When VNb2WSe8 (No. 25) is calculated with BEEF-vdW (remark: doubtful; another spin order may be lower), the magnetic moment is 1.98 μB/formula unit.